[r2SCAN+rVV10] perovskite KMgH3(110) deposited on orthorhombic LaInO3(100): work of separation W_sep = 2.03 J/m2, smallest cross-interface atomic separation = 1.93 angstrom, dipole potential step across the interface = -0.148 eV
[r2SCAN] Mg5Si (P-62m) (remark: doubtful: two programs disagree under PBEsol): intrinsic resistivity at 300 K = 15.9 uOhm cm
[r2SCAN+U] Cl6K2NaPu (P2_1/c): E_f = -2.32 eV per atom
[HSEsol] BaO5Tm2Zn (Pnma): high-frequency relative permittivity = 3.99
[PET-OMat-S (machine-learned potential)] CMn2Zn (R-3m): cell volume per atom = 11.2 Å³/atom
[HSE06] S9Sc4Y2 (P-3c1): high-frequency relative permittivity = 6.15, index of refraction (n) = 2.48, birefringence Δn = 0.010, normal-incidence reflectivity from ε_∞ = 0.181, electronic dipole polarizability = 51.0 Å³ per formula unit
[r2SCAN] AlLaPtSi2 (I4mm): density of states within about 0.4 eV of the Fermi energy = 0.314 states/eV per atom
[r2SCAN] Au4BiCa2Ga3 (P-4m2): electronic density of states N(E_F) with SO coupling = 0.43 per eV per atom